Sr2Ca3Ga5Si5 [P-6m2] | r²SCAN | average imaginary part of the interband relative permittivity (800–2500 nm) 14
Be2Si2As3P [C2] | HSE | calculated bandgap 1.6 eV
HgCd2Te3 [Cmc21] | r2SCAN+rVV10 | energy above the hull (EAH) 8 meV atom⁻¹ | E_coh per atom 2.21 eV atom⁻¹ | crystal density 6.45 g/cm3 | heat of formation with spin-orbit effects included -0.390 eV atom⁻¹
Cs2VW3O12 [R-3m] | r2SCAN+U | V local moment 0.77 μ_B